First-principles data

Crystal	Symmetry	Functional	ρ [g cm⁻³]	Energy above the convex hull of competing phases [meV per atom]
AsIn8O28Si7	Cm	B3LYP	4.93	48